Calculations on zinc-blende CdTe in F-43m (at 2 GPa) with AM05 yield a computed band gap of 0.76 eV. When CdTe (F-43m) at ambient pressure is measured, the band gap is 1.56 eV (bulk).
With r2SCAN meta-GGA, we obtain for CaTiSi2O7 in C2 a computed band gap of 3.52 eV.
With HSE06 hybrid DFT, we obtain for monoclinic MnTi15S32 in Cm a computed band gap of 0.37 eV.
Calculations on orthorhombic ErZn2 in Imma with r2SCAN meta-GGA (remark: 4f levels left out) yield a computed band gap of 0.00 eV.
Calculations on cubic Ti6PdIn in Pm-3 with r2SCAN meta-GGA yield a computed band gap of 0.00 eV.
With r2SCAN meta-GGA, we obtain for tetragonal Fe2NiPt in P4/mmm a computed band gap of 0.00 eV.
Calculations on orthorhombic ScHf5Fe6 in Immm with r2SCAN meta-GGA yield a computed band gap of 0.00 eV.
With HSE06 hybrid DFT, we obtain for monoclinic Ga2Si2O7 in P21/c a computed band gap of 5.83 eV.
With HSE06 hybrid DFT, we obtain for GdTeBr in Pmmn a computed band gap of 2.20 eV.
Calculations on rhombohedral MgCd2Sn2Te5 in R-3m with HSE06 hybrid DFT yield a computed band gap of 0.00 eV.
With r2SCAN meta-GGA, we obtain for monoclinic Ta8Nb2Pd in C2/m a computed band gap of 0.00 eV.
With HSE06 hybrid DFT, we obtain for cubic CrAu3 in Pm-3m (under biaxial strain of +2% in the (001) plane, other dimensions fixed) a computed band gap of 0.00 eV.
With HSE06 hybrid DFT, we obtain for trigonal As3F in P-3 a computed band gap of 1.38 eV.
Calculations on tetragonal ZrCdAg2 in I-4m2 with DFT-LDA yield a computed band gap of 0.00 eV.
With r²SCAN+rVV10, we obtain for Tl2NbOCl5 in I4mm a computed band gap of 2.16 eV.
With HSE06 hybrid DFT, we obtain for tetragonal Ca2CdZnTe4 in I-4 a computed band gap of 2.81 eV.
With HSE06 hybrid DFT, we obtain for orthorhombic CoO2 in Pnnm a computed band gap of 0.62 eV.
With OFR2, we obtain for rhombohedral Hg4Se3Te in R3m (under biaxial strain of -2% in the (0001) plane) a computed band gap of 0.00 eV.
With HSE06 hybrid DFT, we obtain for CaGeSe2 in Pm a computed band gap of 1.14 eV.
With HISS, we obtain for rhombohedral Sr2Au3Ge in R-3m (under biaxial strain of +0.75% in the (0001) plane) a computed band gap of 0.00 eV.
Calculations on orthorhombic Cs2HfSe3 in Cmcm with HSE06 hybrid DFT yield a computed band gap of 2.45 eV.
With HSE06 hybrid DFT, we obtain for NbV3Ni2 in Fmm2 a computed band gap of 0.00 eV.
Calculations on RbAlAsH in P3m1 with evGW@r²SCAN yield a computed band gap of 3.73 eV.
Calculations on monoclinic C3H9IGe in P21/m (at the lattice parameters of C3H9ISn) with HSE12 yield a computed band gap of 5.51 eV.
With HSE06 hybrid DFT, we obtain for rhombohedral La4Ce3AcN8 in R-3m a computed band gap of 0.00 eV.
With HISS, we obtain for Y6AlGaN2 in Fm-3m (+6.75% shear strain between [110] and [001]) a computed band gap of 0.00 eV.
With HSE06 hybrid DFT, we obtain for Na9Sn4 in P63/mmc a computed band gap of 0.00 eV.
Calculations on Tl2CuI2F2 in P-1 with r²SCAN+U+rVV10 yield a computed band gap of 0.70 eV.
Calculations on tetragonal MnSi3C2N2 in P-4m2 with HSE06 hybrid DFT yield a computed band gap of 2.70 eV.
With r²SCAN50, we obtain for YNaPb2S4 in P2/m a computed band gap of 3.98 eV.
Calculations on tetragonal Y2ZrInO in P4/mmm with r2SCAN meta-GGA yield a computed band gap of 0.00 eV.
Calculations on monoclinic TaTeS in P21/m with r²SCAN+rVV10 yield a computed band gap of 0.00 eV.